Ta3Pd2 (R-3m); r2SCAN+rVV10; conventional cell volume (hexagonal axes, 15 atoms) 248.8 Å³
rhombohedral Tl4HfTe4 (R-3, no. 148); r2SCAN+rVV10; volume of the unit cell (hexagonal axes, Z = 9) 2640 Å³
tetragonal CsGeI2Br (P4/mmm, no. 123); PET-MAD-S 1.6 (machine-learned potential); volume of the conventional unit cell (Z = 1) 195.9 Å³
monoclinic Sn2SiGe3 (Cm, no. 8); GFN1-xTB (tight binding); volume of the conventional unit cell 630.9 Å³; number of atoms in the cell 24
tetragonal ZrTiCoPd (P4mm, no. 99); DFT-r2SCAN; cell volume V 62.07 Å³; number of atoms in the cell 4
GeSi13 (Cm); DFT-PBEsol; unit cell volume (28 atoms) 566.5 Å³
hexagonal Sc5MgIn3 (P6_3/mcm, no. 193); DFT-r2SCAN; unit cell volume (18 atoms) 409.7 Å³; volume per atom 22.76 Å³
La3TiBi2O9 (Cmmm); DFT-PBEsol; volume of the conventional unit cell (Z = 2) 447.0 Å³
rhombohedral K3SbTe3 (R3m, no. 160); HSE06+D3; cell volume V (hexagonal axes, Z = 3) 750.1 Å³
Ga2TiO5 (P21/c); DFT-HSE06; cell volume 353.3 Å³; number of formula units Z 4
Cd5HgS3Se3 (Cm); Stillinger-Weber (force field); volume of the conventional unit cell (Z = 2) 630.9 Å³
orthorhombic La3InO6 (Cmc2_1, no. 36); DFT-r2SCAN; volume of the unit cell (Z = 4) 658.4 Å³
Bi2TeS2 (R3m); r2SCAN+rVV10; volume of the unit cell (hexagonal axes) 432.0 Å³; number of formula units Z 3
orthorhombic Ta2Ti3Nb4 (Fmmm, no. 69); DFT-PBEsol; volume of the unit cell (Z = 4) 618.2 Å³
ScSn2TaO6 (Pmm2); MACE-MPA-0 (machine-learned potential); unit cell volume (Z = 1) 146.4 Å³
trigonal In2GaPSb2 (P3m1, no. 156); PET-OMat-S (machine-learned potential); volume of the unit cell 185.6 Å³; number of formula units Z 1
orthorhombic K2VCl3F (Immm, no. 71); DFT-HSE06 (remark: not the ground state); unit cell volume (14 atoms) 334.9 Å³; volume per atom 23.93 Å³
trigonal Co10NiCu (P3m1, no. 156); DFT-PBE; conventional cell volume (Z = 1) 131.4 Å³
trigonal Sn3S2Se4 (P3m1, no. 156); DFT (LDA); cell volume V (9 atoms) 212.1 Å³
hexagonal YCu (P6_3/mmc, no. 194); DFT-PBEsol; unit cell volume 86.97 Å³; number of formula units Z 2
monoclinic Au8CuGe2 (C2/m, no. 12); PET-OMat-S (machine-learned potential); unit cell volume 394.2 Å³; number of atoms in the cell 22
cubic Cs2CuAlI6 (Fm-3m, no. 225); PBE+D4+U; unit cell volume (Z = 4) 1462 Å³
monoclinic Sc2Zr3C4 (C2/m, no. 12); DFT-r2SCAN; cell volume V (18 atoms) 262.3 Å³; volume per atom 14.57 Å³
monoclinic nitrosyl tetrafluoroborate ((NO)(BF4)) (Cm, no. 8); optB86b-vdW; conventional cell volume 183.0 Å³; number of atoms in the cell 14; volume per atom 13.07 Å³
trigonal AuAg2Cd (P3m1, no. 156); DFT-PBE; conventional cell volume (Z = 1) 74.71 Å³
Mg3ZnO4 (Cmmm); DFT-PBE; unit cell volume 155.8 Å³; number of atoms in the cell 16; volume per atom 9.737 Å³
orthorhombic AlBS3 (Cmc2_1, no. 36); HSE06+D3; unit cell volume 665.6 Å³; number of atoms in the cell 40
tetragonal TiVIn (I4mm, no. 107); PET-OMat-S (machine-learned potential); unit cell volume (Z = 2) 105.6 Å³
Zr2Si (I4/mcm); PET-OMat-S (machine-learned potential); unit cell volume 233.7 Å³; number of atoms in the cell 12
rhombohedral GeAs2Te4 (R-3m, no. 166); r2SCAN+rVV10; unit-cell volume (hexagonal axes) 541.4 Å³; number of atoms in the cell 21; volume per atom 25.78 Å³
trigonal YbZn2As2 (P-3m1, no. 164); DFT-r2SCAN; unit-cell volume (5 atoms) 101.9 Å³
tetragonal sulfur diiodide (SI2) (P4_2/mnm, no. 136); rev-vdW-DF2; conventional cell volume 221.8 Å³; number of atoms in the cell 6